Calculated properties

## AuMnS2 in P2/c
r²SCAN results
remark: doubtful: it relaxed to a cell whose proportions differ from the given one's by over 8%
frequency of the lowest Γ-point optical mode (negative values denote imaginary frequencies): 30.89 1/cm

## Si(100) on YN(100)
r2SCAN+rVV10 results
work of separation W_sep: 1.37 J m-2
shortest distance across the interface: 1.82 Å
potential step due to the interface dipole: 2.23 eV

## Sc4Cu3Ag in P4/mmm
r²SCAN results
PDOS(E_F) of scandium 3d orbitals per eV per atom of Sc: 0.79
PDOS(E_F) of copper 3d orbitals per eV per atom of Cu: 0.11
PDOS(E_F) of silver 4d orbitals per eV per atom of Ag: 0.055

## Pt6PdSn in P4/mmm
r²SCAN results
D(E) averaged from about 0.4 eV below to about 0.4 eV above E_F: 0.934 states/eV per atom